r²SCAN run on Hf3NiPd3As4 (space group Pm) finished: vibrational entropy (50 K) = 44 J/(mol K), vibrational entropy (100 K) = 143 J/(mol K), vibrational entropy (200 K) = 297 J/(mol K), vibrational entropy (298 K) = 398 J/(mol K), vibrational entropy (600 K) = 585 J/(mol K), vibrational entropy (1000 K) = 724 J/(mol K)
r²SCAN+rVV10 run on AgInSnSe4 (space group I-4, no. 82) finished: vibrational entropy (50 K) = 56.7 J/(mol K), vibrational entropy (100 K) = 128.1 J/(mol K), vibrational entropy (200 K) = 228.9 J/(mol K), vibrational entropy (298 K) = 294.7 J/(mol K), vibrational entropy (600 K) = 413.7 J/(mol K), vibrational entropy (1000 K) = 502.6 J/(mol K)
r²SCAN run on La2AgIn3 (space group Pmm2) finished: energy above hull = 26 meV/atom, cohesive energy = 3.59 eV/atom, states at Fermi level = 0.57 per eV per atom, unenhanced Sommerfeld coefficient = 8.04 mJ/(mol K²), density = 7.32 g/cm³
PBEsol+DMFT run on Zr3PtNiAgAl3 (space group P-62c) finished: electronic heat capacity coefficient γ = 9.783 mJ/(mol K²)
PBEsol+DMFT run on MoRu2 (space group I4/mmm, no. 139) finished: electronic heat capacity coefficient γ = 11.838 mJ/(mol K²)
r²SCAN run on Pd7In3 (space group C2/m, no. 12) finished: energy above hull = 2 meV/atom, cohesive energy = 4.13 eV/atom, states at Fermi level = 0.28 per eV per atom, unenhanced Sommerfeld coefficient = 6.7 mJ/(mol K²), density = 11.11 g/cm³
r²SCAN+rVV10 run on Ca6Bi2AsP (space group P21/c, no. 14) finished: isochoric heat capacity (50 K) = 97 J/(mol K), isochoric heat capacity (100 K) = 173 J/(mol K), isochoric heat capacity (200 K) = 224 J/(mol K), isochoric heat capacity (298 K) = 237 J/(mol K), isochoric heat capacity (600 K) = 246 J/(mol K), isochoric heat capacity (1000 K) = 248 J/(mol K)
r²SCAN run on BaRuGa3 (space group Cm) finished: energy above hull = 67 meV/atom, cohesive energy = 3.83 eV/atom, states at Fermi level = 0.13 per eV per atom, unenhanced Sommerfeld coefficient = 1.50 mJ/(mol K²), density = 6.63 g/cm³
r²SCAN run on Cu4HfS4 (space group I-42m, no. 121) finished: isochoric heat capacity (50 K) = 71.1 J/(mol K), isochoric heat capacity (100 K) = 138.6 J/(mol K), isochoric heat capacity (200 K) = 189.9 J/(mol K), isochoric heat capacity (298 K) = 207.0 J/(mol K), isochoric heat capacity (600 K) = 219.6 J/(mol K), isochoric heat capacity (1000 K) = 223.2 J/(mol K)
PBEsol+DMFT run on Ru2Si3 (space group P-3m1) finished: electronic heat capacity coefficient γ = 7.395 mJ/(mol K²)
r²SCAN run on Tl2Pb2IrO6 (space group P-1, no. 2) finished: energy above hull = 92 meV/atom, cohesive energy = 4.01 eV/atom, states at Fermi level = 0.02 per eV per atom, unenhanced Sommerfeld coefficient = 0.7 mJ/(mol K²), density = 9.20 g/cm³, formation energy with spin-orbit coupling = -0.860 eV/atom
r²SCAN+rVV10 run on non-crystalline Si21Te49Se30 (at.%) (remark: a learned potential made the glass) finished: vibrational entropy at 300 K = 5.11 k_B per atom, zero-point energy = 29.2 meV/atom
r²SCAN run on Ni4IrPt4 (space group I4/mmm) finished: energy above hull = 60 meV/atom, cohesive energy = 5.44 eV/atom, states at Fermi level = 0.90 per eV per atom, unenhanced Sommerfeld coefficient = 19.08 mJ/(mol K²), density = 16.69 g/cm³, formation energy with spin-orbit coupling = -0.055 eV/atom
PBEsol+DMFT run on ScTiSi (space group P4/nmm) finished: electronic heat capacity coefficient γ = 7.038 mJ/(mol K²)
r²SCAN run on Ni2Ga finished: volume change on forming from the elements = -14.6 %, heat of formation = -87.3 kJ/mol, energy above competing phases = 8.7 kJ/mol, Young's modulus = 171 GPa, bulk modulus = 191 GPa, shear modulus = 63 GPa
PBEsol+DMFT run on VCu2Ge (space group I4/mmm) finished: electronic heat capacity coefficient γ = 14.668 mJ/(mol K²)